Simulation summary

TiZrHfBa3O9 (P3m1) (+1% biaxial strain in the (0001) plane) was studied in M06-SX, where its calculated band gap equals 4.60 eV.

RuAl(110) on Mo2B(101) (CuAl2 structure) was studied in r2SCAN+rVV10, where its work of separation equals 4.61 J/m², its work of adhesion (at most twice the metal's surface energy) equals 4.61 J/m², its contact angle equals 45 degrees and its spacing equals 1.88 Å.

InCu3Sr4 (Pmm2) was studied in r2SCAN, where its interband ε2 (3 eV) equals 4.7 and its interband ε2 (5 eV) equals 2.7.

CuPt4Pd (P4/mmm) was studied in r2SCAN, where its magnon bandwidth equals 385 meV.

Within r2SCAN, the (01-12) surface of α-tin telluride is found to have a surface energy of 0.19 J/m2.

La4GeSi3 (Cm) was studied in r2SCAN, where its nearest neighbours (Si–Si) equals 2.48 Å, its nearest neighbours (Ge–Si) equals 2.54 Å, its nearest neighbours (La–Si) equals 3.14 Å and its nearest neighbours (La–Ge) equals 3.17 Å.

Within r2SCAN with HSE06 band edges, the S vacancy (V_S) in sodium thiosulfate (Na2S2O3) (P2_1/c) (site 4e at 0.29 0.1 0.48, in the growth that favours it most) is found to have a formation energy with Fermi level at valence band top (charge +1) of -0.10 eV, a formation energy with Fermi level at valence band top (charge 0) of 0.82 eV, a formation energy with Fermi level at valence band top (charge -1) of 5.13 eV and a formation energy with Fermi level at valence band top (charge -2) of 9.52 eV.

CuPt9Ti2 (P4/mmm) was studied in r2SCAN, where its quadrupole coupling size (Cu) equals 6.28 MHz and its highest NQR line (Cu) equals 3.14 MHz.

Within r2SCAN shifted to the HSE06 gap, BaAg2CrS4 (I222) is found to have a calculated onset above band gap of 0.22 eV, an onset of direct absorption at 10 per μm of 1.34 eV, a direct absorption at 589 nm of 14 per μm and an efficiency of an ideal solar cell 0.5 μm thick by direct absorption of 17.1 %.

Within MACE-MPA-0 (machine-learned potential), tristrontium dibismuthide (Sr3Bi2) (R-3c) is found to have a shear modulus (Hill average) of 5.51 GPa, a Young's modulus (Hill average) of 15.32 GPa, an elastic constant C11 of 36.56 GPa, an elastic constant C12 of 23.59 GPa, an elastic constant C13 of 19.92 GPa and an elastic constant C33 of 21.79 GPa.

LiCa7Ge3H3 (Pnma) was studied in r2SCAN, where its mean electron effective mass equals 0.80 m_e.

Within r2SCAN+U, Hf2CrO6 (P-1) (remark: without scattering by spins) is found to have a lattice thermal conductivity along a at 300 K by the Boltzmann equation in r2SCAN+U of 14.87 W/(m K), a lattice thermal conductivity along b at 300 K by the Boltzmann equation in r2SCAN+U of 11.26 W/(m K), a lattice thermal conductivity along c at 300 K by the Boltzmann equation in r2SCAN+U of 11.39 W/(m K), a lattice thermal conductivity in its best direction at 300 K by the Boltzmann equation in r2SCAN+U of 15.12 W/(m K) and a mean lattice thermal conductivity with one isotope of each element at 300 K by the Boltzmann equation in r2SCAN+U of 12.28 W/(m K).

Within PBEsol, Nb6TiZr2 (Fmmm) (at 9 GPa) is found to have a lowest optical phonon at the zone centre (negative if imaginary) of 98.68 cm⁻¹.

Within r2SCAN+U, barium cuprate (BaCuO2) (P3_121) is found to have a Curie Weiss temperature of 39 K.

Within HSE06 with spin-orbit coupling, Sn4GaSb (P6_3mc) is found to have a band gap by HSE06 with spin-orbit coupling of 0.00 eV and an inversion energy by HSE06 (negative if inverted) of -0.07 eV.

Within r2SCAN, AlGaRh2 (Fm-3m) is found to have a nearest neighbours (Rh–Al) of 2.59 Å and a nearest neighbours (Rh–Ga) of 2.59 Å.

Ca3ScTiO6 (R-3c) was studied in r2SCAN, where its formation energy equals -3.33 eV/atom.

C8H11N7O5 (P-1) was studied in r2SCAN+rVV10 shifted to the HSE06 gap, where its refractive index at long wavelengths equals 1.75, its electronic permittivity equals 3.06, its refractive index at 589 nm equals 1.80, its birefringence at long wavelengths equals 0.400, its birefringence at 589 nm equals 0.462 and its Abbe number equals 18.

Within r2SCAN, Ca4Te3S (R3m) is found to have a bulk modulus of 29 GPa.

Within r2SCAN+rVV10, C8H8N8O7 (P-1) is found to have a mean electron effective mass of 27.00 m_e.

Within r2SCAN+rVV10 with HSE06 band edges, the P-3m1 Ba3MgNb2O9(10-12)/I-42d CdGeAs2(101) heterojunction is found to have a valence offset (film less substrate) of -2.52 eV and a conduction offset (film less substrate) of 1.28 eV.

Zr4AsP2 (Cmcm) was studied in r2SCAN, where its permittivity at 633 nm (ε1) equals -0.87 and its permittivity at 633 nm (ε2) equals 17.

InIr3Sc4 (P4/mmm) was studied in r2SCAN, where its quadrupole coupling size (In) equals 34.4 MHz and its highest NQR line (In) equals 5.74 MHz.

Within r2SCAN+rVV10, Bi2Cu2ScO4S2 (I4/mmm) is found to have an electrons per atom (filled shells, Bi 6s) of 1.7, a band centre from the Fermi level (filled shells, Bi 6s) of -9.17 eV, an electrons per atom (filled shells, Bi 6p) of 1.5, a band centre from the Fermi level (filled shells, Bi 6p) of -4.51 eV, an electrons per atom (filled shells, Cu 3d) of 9.6 and a band centre from the Fermi level (filled shells, Cu 3d) of -2.50 eV.